DFT results

When orthorhombic MnBe₂Te₃ (Imm2) is calculated with r²SCAN+rVV10, the volume of the conventional unit cell is 299.5 Å³ and the number of atoms in the cell is 12.

When trigonal WTiS₂Se₂ (P-3m1) is calculated with r²SCAN+D3(BJ), the volume of the unit cell is 237.9 Å³ and the number of atoms in the cell is 12.

We ran r²SCAN-L on cubic NiSc (Pm-3m) and found that its conventional cell volume is 31.36 Å³, its number of formula units Z is 1 and its volume per atom is 15.68 Å³.

We ran r²SCAN on trigonal AgAsTeO₆ (P312) and found that its volume of the unit cell (9 atoms) is 115.9 Å³.

When Cu3Ir4Ge2 (P-3m1) is calculated with rVV10, the unit-cell volume is 127.2 Å³ and the number of formula units Z is 1.

When orthorhombic AlNa₃As₂ (Ibam) is calculated with HSEsol, the unit cell volume is 572.4 Å³, the number of atoms in the cell is 24 and the volume per atom is 23.85 Å³.

When orthorhombic Hf₄ON (Cmmm) is calculated with GGA-PBEsol, the conventional cell volume is 181.0 Å³ and the number of formula units Z is 2.

When YScO3 (Pm-3m) is calculated with GGA-PBE, the volume of the unit cell is 64.87 Å³ and the number of formula units Z is 1.

When monoclinic Sc₆C₂NSe₃ (C2/m) is calculated with r²SCAN, the cell volume is 383.3 Å³ and the number of formula units Z is 2.

We ran MACE-MPA-0 (machine-learned potential) on hexagonal TiWTaN₃ (P-62m) and found that its volume of the unit cell (Z = 2) is 125.5 Å³.

We ran GGA-PBEsol on TaNbP2 (P-3m1) and found that its conventional cell volume (8 atoms) is 125.2 Å³ and its volume per atom is 15.65 Å³.

We ran PET-OMAD-S (machine-learned potential) on tetragonal Cu₂CaSi₂ (I4/mmm) and found that its cell volume is 157.1 Å³ and its number of formula units Z is 2.